With DFT-r2SCAN, we obtain for HfTi2Pd2 in I4/mmm a mean Bader basin volume (Hf) of 15.0 Å³ and a mean Bader basin volume (Pd) of 21.2 Å³.
With r2SCAN+rVV10, we obtain for Er6MnBi2 in P-62m a mean Bader basin volume (Er) of 21.4 Å³, a mean Bader basin volume (Mn) of 33.9 Å³ and a mean Bader basin volume (Bi) of 41.6 Å³.
With DFT-r2SCAN, we obtain for CsTl$_2$(CO$_3$)$_2$ in P-1 a mean Bader basin volume (Cs) of 36.6 Å³, a mean Bader basin volume (Tl) of 24.1 Å³, a mean Bader basin volume (C) of 3.3 Å³ and a mean Bader basin volume (O) of 16.0 Å³.
With DFT-r2SCAN, we obtain for La2Rh3PdGe4 in P-4m2 a mean Bader basin volume (La) of 20.9 Å³, a mean Bader basin volume (Rh) of 20.2 Å³, a mean Bader basin volume (Pd) of 19.3 Å³ and a mean Bader basin volume (Ge) of 16.7 Å³.
Calculations on C$_{20}$H$_{20}$N$_4$O$_6$S$_2$ in P-1 with r2SCAN+rVV10 yield a mean Bader basin volume (C) of 10.1 Å³, a mean Bader basin volume (H) of 4.8 Å³, a mean Bader basin volume (O) of 17.8 Å³, a mean Bader basin volume (N) of 15.3 Å³ and a mean Bader basin volume (S) of 5.1 Å³.
With DFT-r2SCAN, we obtain for Sr$_2$MgRhO$_6$ in I4/m a mean Bader basin volume (Sr) of 15.7 Å³, a mean Bader basin volume (Mg) of 4.4 Å³, a mean Bader basin volume (Rh) of 9.2 Å³ and a mean Bader basin volume (O) of 12.7 Å³.
With DFT-r2SCAN, we obtain for Ca2Rh3IrP4 in P-4m2 a mean Bader basin volume (Ca) of 12.4 Å³, a mean Bader basin volume (Rh) of 17.3 Å³, a mean Bader basin volume (Ir) of 19.9 Å³ and a mean Bader basin volume (P) of 15.9 Å³.
With DFT-r2SCAN, we obtain for Mg3Pd13 in Amm2 a mean Bader basin volume (Mg) of 5.4 Å³ and a mean Bader basin volume (Pd) of 17.4 Å³.
With r2SCAN+rVV10, we obtain for MgSc$_5$Se$_8$ in F-43m a mean Bader basin volume (Mg) of 6.9 Å³, a mean Bader basin volume (Sc) of 11.4 Å³ and a mean Bader basin volume (Se) of 35.5 Å³.
Calculations on Ca3Au2In in P4/mmm with DFT-r2SCAN yield a mean Bader basin volume (Ca) of 14.3 Å³, a mean Bader basin volume (Au) of 34.1 Å³ and a mean Bader basin volume (In) of 39.1 Å³.
Calculations on Cs2PdAuO4 in Amm2 with DFT-r2SCAN yield a mean Bader basin volume (Cs) of 37.0 Å³, a mean Bader basin volume (Pd) of 20.9 Å³, a mean Bader basin volume (Au) of 22.2 Å³ and a mean Bader basin volume (O) of 15.9 Å³.
Calculations on LaPtAu in Pmma with DFT-r2SCAN yield a mean Bader basin volume (La) of 20.4 Å³, a mean Bader basin volume (Pt) of 23.4 Å³ and a mean Bader basin volume (Au) of 24.5 Å³.
With DFT-r2SCAN, we obtain for Cu$_2$AuInS$_4$ in I-42m a mean Bader basin volume (Cu) of 13.3 Å³, a mean Bader basin volume (Au) of 23.5 Å³, a mean Bader basin volume (In) of 18.6 Å³ and a mean Bader basin volume (S) of 23.6 Å³.
With r2SCAN+rVV10, we obtain for lucabindiite (KAs$_4$O$_6$Cl) a mean Bader basin volume (K) of 20.5 Å³, a mean Bader basin volume (As) of 15.7 Å³, a mean Bader basin volume (O) of 15.3 Å³ and a mean Bader basin volume (Cl) of 32.4 Å³.
Calculations on SrCo2GeAs in I4mm with DFT-r2SCAN yield a mean Bader basin volume (Sr) of 17.9 Å³, a mean Bader basin volume (Co) of 13.9 Å³, a mean Bader basin volume (Ge) of 20.9 Å³ and a mean Bader basin volume (As) of 22.4 Å³.
Calculations on TbPdIn in P-62m with DFT-r2SCAN yield a mean Bader basin volume (Tb) of 17.7 Å³, a mean Bader basin volume (Pd) of 24.4 Å³ and a mean Bader basin volume (In) of 23.3 Å³.
With DFT-r2SCAN, we obtain for Mn$_3$FeAs$_4$ in P2/m a mean Bader basin volume (Mn) of 11.4 Å³, a mean Bader basin volume (Fe) of 11.6 Å³ and a mean Bader basin volume (As) of 22.0 Å³.
Calculations on Ba$_3$NiGe$_2$O$_8$ in P-3m1 with r2SCAN+U yield a mean Bader basin volume (Ba) of 22.7 Å³, a mean Bader basin volume (Ni) of 9.1 Å³, a mean Bader basin volume (Ge) of 7.7 Å³ and a mean Bader basin volume (O) of 14.4 Å³.
Calculations on La4Au2O9 in Pbcn with DFT-r2SCAN yield a mean Bader basin volume (La) of 18.7 Å³, a mean Bader basin volume (Au) of 16.7 Å³ and a mean Bader basin volume (O) of 13.9 Å³.
Calculations on C18H20B2F6MnN12Sb in P-1 with r2SCAN+rVV10 yield a mean Bader basin volume (Mn) of 7.7 Å³, a mean Bader basin volume (Sb) of 8.2 Å³, a mean Bader basin volume (B) of 1.9 Å³, a mean Bader basin volume (C) of 11.1 Å³, a mean Bader basin volume (N) of 10.9 Å³ and a mean Bader basin volume (H) of 6.7 Å³.
Calculations on inverse perovskite Sr$_3$GeO in Pnma with r2SCAN+rVV10 yield a mean Bader basin volume (Sr) of 20.2 Å³, a mean Bader basin volume (Ge) of 50.1 Å³ and a mean Bader basin volume (O) of 16.4 Å³.
With r2SCAN+U, we obtain for K3Co(NO2)6 in Fm-3 a mean Bader basin volume (K) of 19.3 Å³, a mean Bader basin volume (Co) of 7.8 Å³, a mean Bader basin volume (N) of 6.8 Å³ and a mean Bader basin volume (O) of 14.9 Å³.
With r2SCAN+rVV10, we obtain for Y$_3$AlTe in C2/m a mean Bader basin volume (Y) of 21.1 Å³, a mean Bader basin volume (Al) of 36.5 Å³ and a mean Bader basin volume (Te) of 43.8 Å³.
With DFT-r2SCAN, we obtain for Ba$_3$Ag$_2$Si$_2$ in C2/m a mean Bader basin volume (Ba) of 30.2 Å³, a mean Bader basin volume (Ag) of 29.9 Å³ and a mean Bader basin volume (Si) of 35.0 Å³.
With DFT-r2SCAN, we obtain for TiCo$_4$Ir in F-43m a mean Bader basin volume (Ti) of 9.3 Å³, a mean Bader basin volume (Co) of 11.0 Å³ and a mean Bader basin volume (Ir) of 19.3 Å³.
With r2SCAN+rVV10, we obtain for K$_3$HPo in Pm-3m a mean Bader basin volume (K) of 23.2 Å³, a mean Bader basin volume (H) of 16.6 Å³ and a mean Bader basin volume (Po) of 69.2 Å³.
Calculations on YZnPO in P4/nmm with DFT-r2SCAN yield a mean Bader basin volume (Y) of 13.7 Å³, a mean Bader basin volume (Zn) of 12.8 Å³, a mean Bader basin volume (P) of 26.1 Å³ and a mean Bader basin volume (O) of 12.8 Å³.
Calculations on TlS$_2$Cl$_4$ in P1 with r2SCAN+rVV10 yield a mean Bader basin volume (Tl) of 26.5 Å³, a mean Bader basin volume (S) of 24.5 Å³ and a mean Bader basin volume (Cl) of 31.3 Å³.
Calculations on Pt$_5$Bi$_8$I$_3$ in C2/m with r2SCAN+rVV10 yield a mean Bader basin volume (Pt) of 21.2 Å³, a mean Bader basin volume (Bi) of 27.1 Å³ and a mean Bader basin volume (I) of 44.5 Å³.
With DFT-r2SCAN, we obtain for BaCa$_2$LaIn$_4$ in R-3m a mean Bader basin volume (Ba) of 28.8 Å³, a mean Bader basin volume (Ca) of 16.4 Å³, a mean Bader basin volume (La) of 26.9 Å³ and a mean Bader basin volume (In) of 41.1 Å³.
Calculations on Ruddlesden-Popper Sr$_2$ZrO$_4$ with DFT-r2SCAN yield a mean Bader basin volume (Sr) of 17.7 Å³, a mean Bader basin volume (Zr) of 9.6 Å³ and a mean Bader basin volume (O) of 15.8 Å³.
With DFT-r2SCAN, we obtain for BaAu$_3$In$_2$ in Cmcm a mean Bader basin volume (Ba) of 28.5 Å³, a mean Bader basin volume (Au) of 27.6 Å³ and a mean Bader basin volume (In) of 20.0 Å³.